crystal, space group, case, theory, chemical isomer shift of tin relative to SnO2 or CaSnO3 [mm/s], ΔEQ(Sn) [mm/s], EFG Vzz (Sn) [×10²¹ V/m²], ηQ(Sn)
Al2SnS4, Cccm, 119Sn Mössbauer spectrum, r2SCAN, 4.16, -0.28, 3.11, 0.75
SrPd2SnP, P4/nmm, 119Sn Mössbauer spectrum, r2SCAN, 1.86, 1.14, -13.8, 0.00
InMg4Sn4, "I4/m, no. 87", Sn-119 Mossbauer data, r2SCAN, 2.67, 1.06, -12.7, 0.11
Sc3Ni2IrSn3, P-62m, 119Sn Mössbauer spectrum, r2SCAN, 1.58, -0.85, 9.84, 0.49
Br8SnTl6, "R-3, no. 148", Sn-119 Mossbauer data, r2SCAN+rVV10, 4.18, -0.07, 0.83, 0.00
AgAu2Sn2, "Immm, no. 71", Sn-119 Mossbauer data, r2SCAN, 2.32, -0.29, 3.39, 0.46
GeSc2Sn, "P2_1/m, no. 11", Sn-119 Mossbauer data, r2SCAN, 1.89, 1.30, -15.5, 0.29
CHf6Sn, "R-3, no. 148", Sn-119 Mossbauer data, r2SCAN, 1.48, -0.45, 5.48, 0.00